Cs2Rb2BeSb2 [R-3m]
functional: r²SCAN+rVV10
m_n* parallel to the (001) plane: 0.30 m_e
conduction-band effective mass along c: 0.32 m_e

C32H30Ag2N4O8 [P-1]
functional: r²SCAN+rVV10 shifted to the HSE06 gap
static refractive index n(0): 1.86
ε_inf: 3.44
refractive index n (λ = 589 nm): 1.92
static electronic birefringence: 0.392
Δn at 589 nm: 0.461
Abbe number: 16

intermetallic Ba2Pd [I4/mmm]
functional: PBEsol
frequency of the lowest Γ-point optical mode (negative values denote imaginary frequencies): 33.68 1/cm

RbZn2(HPO4)(PO4) [P-1], Al on the Zn site (AlZn), 2i site, fractional coordinates 0.11, 0.12, 0.77, growth regime where this defect forms most readily
functional: r²SCAN with HSE06 band edges
midgap formation energy: 0.47 eV

AgZn2AlS4 (silver zinc aluminum sulfide) [I-42m], Sr on the Ag site (SrAg), optimal growth conditions for forming the defect
functional: r²SCAN with HSE06 band edges
formation energy in the +1 charge state with the Fermi level at the valence band maximum: 0.42 eV
formation energy in the 0 charge state with the Fermi level at the valence band maximum: 3.46 eV
formation energy in the -1 charge state with the Fermi level at the valence band maximum: 6.96 eV

Ba3Ga3N5 (barium gallium nitride) [P-1]
functional: r2SCAN
Pugh's ductility index (B/G): 2.40
longitudinal sound velocity: 4.85 km/s
shear sound velocity: 2.51 km/s
average elastic wave velocity v_m: 2.81 km/s
Debye temperature (Θ_D): 326 K
amorphous limit of the lattice thermal conductivity: 0.83 W/(m·K)

Na6MgCl8 (sodium magnesium chloride) [Fm-3m]
functional: r2SCAN
bulk modulus B_0: 24 GPa

intermetallic Mg3Y6Al2In [Immm]
functional: HSE06
density of states within about 0.4 eV of the Fermi energy: 0.467 states/eV per atom
Voigt–Reuss–Hill shear modulus: 39.26 GPa
modulus of elasticity (Hill average): 95.62 GPa
highest Γ-point phonon frequency of the simulation cell: 255.8 1/cm
formation energy referenced to the Fm-3m phases of MgY2Al and MgY2In: -1.671 meV atom⁻¹
ν (Hill average): 0.218